K2BrCl (P4/mmm) by r²SCAN+D3(BJ) (remark: doubtful: it includes the strain energy of another functional's geometry) → energy of mixing from KCl and KBr in the Fm-3m structure 10.34 meV/atom